| crystal | symmetry | theory | result |
|---|---|---|---|
| MnV3Cl8 | P-3m1 | r2SCAN+U+rVV10 | volume of the conventional unit cell (Z = 1) 262.0 Å³ |
| CaMgCu2Ge2 | P4/nmm | PBEsol | volume of the conventional unit cell (Z = 2) 213.7 Å³ |
| ZrCu4Mg | F-43m | HSE06 | volume of the conventional unit cell (Z = 4) 353.2 Å³; volume per atom 14.72 Å³ |
| NbSSe | P-3m1 | PBE+D3(BJ) | volume of the conventional unit cell (6 atoms) 119.7 Å³ |
| Ba5Bi2O2 | C2/m | MACE-MPA-0 (machine-learned potential) | volume of the conventional unit cell (18 atoms) 655.2 Å³ |
| CuGeSTe | R3m | PBEsol | volume of the conventional unit cell (hexagonal axes) 227.2 Å³; number of atoms in the cell 12; volume per atom 18.93 Å³ |
| α-PbO | P4/nmm | optB86b-vdW | volume of the conventional unit cell 81.36 Å³; number of atoms in the cell 4 |
| Rb2Ni3S4 | Fmmm | r2SCAN+rVV10 | volume of the conventional unit cell (36 atoms) 776.9 Å³ |
| CsNO2 | C2 | HSE06 | volume of the conventional unit cell 204.3 Å³; number of atoms in the cell 8 |
| BaPbF6 | R-3m | r²SCAN | volume of the conventional unit cell (hexagonal axes) 380.4 Å³; number of formula units Z 3 |
| HfPt5 | Cmmm | PBEsol | volume of the conventional unit cell (12 atoms) 187.2 Å³ |
| C6H10Cl4N4Pt | P-1 | PET-OMat-S+D3(BJ) (machine-learned potential) | volume of the conventional unit cell (25 atoms) 310.0 Å³ |
| Sc4Ga2CN | P-3m1 | PET-MAD-S 1.6 (machine-learned potential) | volume of the conventional unit cell (Z = 1) 130.8 Å³; volume per atom 16.35 Å³ |
| RbNa3(SO4)2 | P-3m1 | r2SCAN+rVV10 | volume of the conventional unit cell 185.4 Å³; number of formula units Z 1 |
| Mg3InN | Pm-3m | r²SCAN | volume of the conventional unit cell 82.85 Å³; number of formula units Z 1 |
| Sn3Sb2Se6 | P-31m | PET-MAD-S 1.6 (machine-learned potential) | volume of the conventional unit cell 316.9 Å³; number of atoms in the cell 11; volume per atom 28.80 Å³ |
| CoPtNiSi6 | P3m1 | PBEsol | volume of the conventional unit cell (9 atoms) 123.6 Å³ |
| Ni2Bi | C2/m | r2SCAN+rVV10 | volume of the conventional unit cell (Z = 32) 1639 Å³; volume per atom 17.07 Å³ |
| Al4PAs2Sb | P3m1 | r²SCAN | volume of the conventional unit cell 190.3 Å³; number of formula units Z 1; volume per atom 23.78 Å³ |
| GeBi2S2Te2 | R-3m | vdW-DF2 | volume of the conventional unit cell (hexagonal axes) 665.5 Å³; number of atoms in the cell 21; volume per atom 31.69 Å³ |
| BaSr | P4/mmm | r²SCAN | volume of the conventional unit cell 123.9 Å³; number of formula units Z 1 |
| Ta8Rh2GaSn | P422 | PET-OMAD-S (machine-learned potential) | volume of the conventional unit cell 206.5 Å³; number of formula units Z 1 |
| 3C-SiC | F-43m | PBE+rVV10L | volume of the conventional unit cell 83.67 Å³; number of atoms in the cell 8; volume per atom 10.46 Å³ |
| La5Ga2Sb2 | Cmce | r²SCAN | volume of the conventional unit cell 1147 Å³; number of atoms in the cell 36 |
| Ag2GeTe3 | Imm2 | PBEsol | volume of the conventional unit cell 363.8 Å³; number of formula units Z 2 |
| Au | Fm-3m | PBE | volume of the conventional unit cell (4 atoms) 72.76 Å³ |
| β-Ta2N | - | PBEsol | volume of the conventional unit cell 117.9 Å³; number of formula units Z 3 |
| SrAu4ZnIn | I-4m2 | HSE06 | volume of the conventional unit cell (14 atoms) 286.2 Å³ |
| CsMgN3O6 | R3 | r2SCAN+D4 | volume of the conventional unit cell (hexagonal axes) 441.5 Å³; number of formula units Z 3; volume per atom 13.38 Å³ |
| Bi2Ta3S6 | P63/mcm | r²SCAN | volume of the conventional unit cell (Z = 2) 499.4 Å³ |
| La3Ni2Si4 | C2/m | r²SCAN | volume of the conventional unit cell 365.8 Å³; number of formula units Z 2 |
| CuCdGe2O6 | C2/c | r2SCAN+U | volume of the conventional unit cell (Z = 4) 513.2 Å³ |